orthorhombic MgSiN2 (Pna21) by DFT-r2SCAN (remark: signs depend on the cell's orientation) → r33^el 0.24 pm/V, r13^el 0.08 pm/V, r23^el 0.27 pm/V, r51^el 0.08 pm/V, r42^el 0.27 pm/V
Ca8N4Se (F-43m) by DFT-r2SCAN (remark: signs depend on the cell's orientation) → r41^el 2.49 pm/V
InNb3(PO4)6 (R3) by DFT-r2SCAN (remark: signs depend on the cell's orientation) → r33^el 0.87 pm/V, r11^el 0.54 pm/V, r22^el -0.38 pm/V, r13^el -0.27 pm/V, r41^el 0.00 pm/V, r51^el -0.28 pm/V
strontium yttrium aluminum oxide (SrYAl3O7) (Cmm2) by DFT-r2SCAN (remark: signs depend on the cell's orientation) → r33^el 0.12 pm/V, r13^el 0.10 pm/V, r51^el 0.10 pm/V, r23^el -0.14 pm/V, r42^el -0.14 pm/V
calcium yttrium aluminum oxide (CaYAl3O7) (Cmm2) by DFT-r2SCAN (remark: signs depend on the cell's orientation) → r51^el 0.10 pm/V, r33^el 0.03 pm/V, r42^el -0.14 pm/V, r13^el 0.09 pm/V, r23^el -0.14 pm/V
CaAg2SiSe4 (I222) by r²SCAN and r²SCAN+rVV10 (remark: signs depend on the cell's orientation) → r63^el 0.35 pm/V, r41^el 0.37 pm/V, r52^el 0.29 pm/V
BaCaGa4O8 (Imm2) by DFT-r2SCAN (remark: signs depend on the cell's orientation) → r51^el -0.20 pm/V, r13^el -0.21 pm/V, r33^el 0.57 pm/V, r42^el -0.36 pm/V, r23^el -0.35 pm/V
CuCNH2S2 (P212121) by DFT-r2SCAN (remark: signs depend on the cell's orientation) → r41^el 0.13 pm/V, r52^el 0.08 pm/V, r63^el 0.10 pm/V
Au2O(SeO3)2 (Pba2) by r²SCAN and r²SCAN+rVV10 (remark: signs depend on the cell's orientation) → r33^el -0.41 pm/V, r42^el -0.70 pm/V, r23^el -0.43 pm/V, r51^el -0.64 pm/V, r13^el -0.41 pm/V
intermetallic Zr2Pt2GaBi (I-42d) by DFT-r2SCAN (remark: signs depend on the cell's orientation) → r41^el -2.07 pm/V, r63^el -2.08 pm/V
Se2F (P1) by r²SCAN and r²SCAN+rVV10 (remark: signs depend on the cell's orientation) → r13^el -3.62 pm/V, r11^el 2.64 pm/V, r53^el 0.58 pm/V, r31^el 0.08 pm/V, r51^el -1.66 pm/V, r12^el -2.08 pm/V
Ba2(NO3)(OH)3 (P-62m) by DFT-r2SCAN (remark: signs depend on the cell's orientation) → r11^el -0.08 pm/V